Computed values

Task: estimate the DFT (r2SCAN) result for HfCdZn4 (F-43m) (no spin).
Answer: mean atomic volume 16.2 Å³/atom

Q: What does r2SCAN+rVV10 give for C6H4N2S4 (P21/c)?
A: The minimum carbon–hydrogen bond distance d_min is 1.08 Å, the minimum carbon–nitrogen bond distance d_min is 1.29 Å and the minimum carbon–sulfur bond distance d_min is 1.73 Å.

Task: estimate the DFT (r2SCAN) result for Ta2Te (C2/m).
Answer: real part of the dielectric constant at a wavelength of 633 nm 3.2 and imaginary permittivity ε″ at 633 nm 20

Q: What does DFT (r2SCAN) give for Zr6IrN (P-1)?
A: The DOS at the Fermi level (SOC included) is 0.53 per eV per atom and the cohesive energy with SOC is 6.32 eV/atom.

Q: What does r2SCAN+rVV10 with HSE06 band edges give for ferroelectric orthorhombic HfO2(100) on top of hexagonal CdS(11-20)?
A: The ΔEv (HfO2 relative to CdS) is -1.76 eV and the ΔEc (HfO2 relative to CdS) is 2.09 eV.

Q: What does DFT (r2SCAN) give for Sc5RuZn4 (P4/mmm)?
A: The Sc 3d partial density of states at the Fermi level per eV per Sc atom is 0.88, the Ru 4d partial density of states at the Fermi level per eV per Ru atom is 0.19 and the Zn 3d partial density of states at the Fermi level per eV per Zn atom is 0.017.

Q: What does DFT (r2SCAN) give for SrTa2O3(PO4)2 (R-3m)?
A: The number of 5d electrons per tantalum atom in filled states is 2.3, the barycentre of the filled part of the Ta 5d band referenced to the valence band edge Ev is -4.30 eV, the number of 3p electrons per phosphorus atom in filled states is 1.0, the barycentre of the filled part of the P 3p band referenced to the valence band edge Ev is -5.13 eV, the number of 2p electrons per oxygen atom in filled states is 5.0 and the barycentre of the filled part of the O 2p band referenced to the valence band edge Ev is -2.79 eV.

Task: estimate the r2SCAN+rVV10 result for RbPrTe4 (P4/nbm).
Answer: electron effective mass for density of states calculations 2.2 m_0, effective DOS Nc (T = 300 K) 8.2e+19 cm⁻³, CB1–CB2 separation 0.21 eV, mh 0.40 m_0, mdh* 0.86 m_0 and valence-band effective DOS at 300 K 2e+19 cm⁻³

Q: What does r2SCAN with HSE06 band edges give for the Al2O3/crystalline Ir3Hf interface, with 4.5 O/nm² at the interface (remark: a learned potential made the glass; doubtful)?
A: The p-type SBH is 3.676 eV.

Task: estimate the DFT (r2SCAN) result for LaPdAl5 (P4/mmm).
Answer: mean atomic volume 19.6 Å³/atom

Q: What does DFT (r2SCAN) give for SmHS (P-6m2)?
A: The EFG Vzz (H) is -0.53 ×10²¹ V/m², the hydrogen electric field gradient (EFG) asymmetry parameter is 0.00, the H NQCC (absolute value) is 0.036 MHz, the highest-frequency H NQR line is 0.027 MHz, the EFG Vzz (S) is 1.36 ×10²¹ V/m² and the sulfur electric field gradient (EFG) asymmetry parameter is 0.00.

Task: estimate the DFT (r2SCAN) result for Y6Mg23Au (Fm-3m).
Answer: plasma frequency ωp 2.35 eV, rms Fermi velocity ⟨v_F²⟩^(1/2) 2.55 ×10⁵ m/s and bulk resistivity × electron mean free path 25.8 ×10⁻¹⁶ Ω m²

Q: What does DFT (r2SCAN) give for the (116) facet of Ca2YW2O8(AsO4) (I41/a) (outermost layer O, subsurface O, O and O, from the bulk band edges)?
A: The surface ionization potential (IP) is 7.98 eV.

Q: What does r2SCAN shifted to the HSE06 gap give for K3EuGe2O7 (P63/mmc)?
A: The long-wavelength refractive index is 1.58, the ε∞ is 2.51, the index of refraction n for 589 nm light is 1.60, the long-wavelength birefringence is 0.007, the Δn(589 nm) is 0.008 and the Abbe coefficient is 52.

Q: What does r2SCAN+rVV10 give for TlPuGeS3 (P21/m)?
A: The minimum germanium–sulfur bond distance d_min is 2.34 Å, the minimum plutonium–sulfur bond distance d_min is 2.75 Å and the minimum thallium–sulfur bond distance d_min is 3.04 Å.

Task: estimate the DFT (r2SCAN) result for HfRhIn (P-62m).
Answer: calculated band-gap energy 0.00 eV